DFT results

[r2SCAN+rVV10] Sc3Se in Cmcm, no. 63: unit cell volume = 337.3 Å³, number of formula units Z = 4, volume per atom = 21.08 Å³
[DFT-r2SCAN] CrFeGe in Pnma, no. 62: unit cell volume = 166.0 Å³, number of formula units Z = 4, volume per atom = 13.83 Å³
[DFT-r2SCAN] Ta4Nb4Cr12Co3Ni in C2/m, no. 12 (remark: doubtful): volume of the unit cell = 648.1 Å³, number of formula units Z = 2, volume per atom = 13.50 Å³
[DFT-PBEsol] CuPt-ordered InGaAs2 in R3m, no. 160: unit cell volume (hexagonal axes) = 305.6 Å³, number of formula units Z = 3
[DFT-PBE] Ga2Zr4NbN3 in R3m, no. 160: volume of the unit cell (hexagonal axes, Z = 3) = 449.4 Å³
[PET-OMAD-S (machine-learned potential)] Na2Pb2S3 in C2/m, no. 12: unit-cell volume (14 atoms) = 396.8 Å³
[r2SCAN+U] CoV3(PO4)4 in P1: unit cell volume = 272.6 Å³, number of atoms in the cell = 24
[DFT-r2SCAN] Co3Pt2PdNi2 in Pmmm, no. 47: cell volume (Z = 1) = 101.2 Å³